[DD-RSH-CAM] zinc-blende InP in F-43m, Na on In's site (remark: further charges may be stable): E_ZPL (electron capture, initial charge -1) = 0.75 eV, reorganization energy for electron capture by the q = -1 defect = 0.25 eV, average phonon energy ⟨ħω⟩ for electron trapping at a defect of charge -1 = 20 meV, Huang–Rhys factor (lower bound) for electron capture in the -1 charge state = 12.3, configuration-coordinate crossing-point barrier for electron capture by the -1 charge state = 0.26 eV, luminescence peak if a centre of charge -1 captures an electron radiatively = 0.50 eV
[r2SCAN+rVV10] hexagonal Ti2GaC(0001)/cubic Cu(111) interface, coincidence cell 2: W_sep = 4.28 J m-2, shortest film–substrate distance = 2.49 angstrom, contact potential difference = -0.215 eV
[r2SCAN+U] rhombohedral BCoO3 in R-3c, at 300 K: frequency below which phonons contribute 50% of κL in 100 nm grains = 210 1/cm, frequency below which phonons contribute 90% of κL in 100 nm grains = 354 1/cm
[r2SCAN+rVV10] orthorhombic Nd2Te3 (neodymium(III) telluride) in Pnma: minimum Nd–Te interatomic distance = 3.18 angstrom
[DFT-r2SCAN] Zn2(SeO4)(TeO3) in P21 (remark: signs depend on the cell's orientation): d34 = -0.6 pC/N, d36 = -1.7 pC/N
[r2SCAN+rVV10] orthorhombic Bi2Mg2Zn in Ibam, at 300 K (remark: metallic, and in good metals electrons carry most of the heat; the lattice part leaves out scattering by electrons, so may be too high): lattice thermal conductivity κL of an individual 100 nm crystallite along the a axis = 0.89 W/m-K, b-axis lattice thermal conductivity of a single 100 nm grain = 0.52 W/m-K, c-axis lattice thermal conductivity of a single 100 nm grain = 0.94 W/m-K
[r2SCAN+rVV10 with HSE06 band edges] film of cubic ZrMo2(100) on cubic BaSe(100) (remark: this method failed a lab check: a barrier's change between two metals on one substrate): n-type SBH = 0.31 eV, p-type SBH = 2.35 eV
[DFT-r2SCAN] rhombohedral FeLa2O6Pd in R-3 (remark: not the ground state): V/N = 12.4 A^3/atom